Boltzmann transport at a constant relaxation time (r²SCAN's bands fitted to HSE06's, without spin-orbit coupling) gives LiCuSc2O2Se2 (space group P-4m2, #115) (temperature: 600, bands: hse06, doping: 21) a p-type Seebeck coefficient S (CRTA, p = 10²¹ cm⁻³, T = 600 K) of 149 μV K⁻¹, a conductivity effective mass m*_c at 600 K for a hole concentration of 10²¹ cm⁻³ of 0.76 m₀, a hole complexity factor at 600 K and p = 10²¹ cm⁻³ of 7.9, a p-type PF_max (600 K, τ = 10 fs) of 83.6 μW/(cm K²), a best-axis power factor S²σ at optimal hole doping at 600 K for a relaxation time of 10 fs of 125.4 μW/(cm K²) and a p-type power factor anisotropy at 600 K (best-axis peak over worst-axis value at the same doping) of 46.7.